Calculated properties

compound, space group, system, theory, remark, result
m-HfO2, -, sulfur substitutional on oxygen neighboring the copper interstitial, PBE0, S_O–Cu_i(+7) may not be converged; the host may rearrange around S_O–Cu_i(+7); a level of S_O–Cu_i may be missing, binding energy (positive if they attract) (S_O(+4) + Cu_i(+3) → S_O–Cu_i(+7)) -1.33 eV
monoclinic ZrO2, P21/c, nitrogen substitutional on oxygen neighboring a scandium substitutional on zirconium, HSE06, the host may rearrange around N_O–Sc_Zr(+3), binding energy (positive if they attract) (N_O(+4) + Sc_Zr(-1) → N_O–Sc_Zr(+3)) 1.11 eV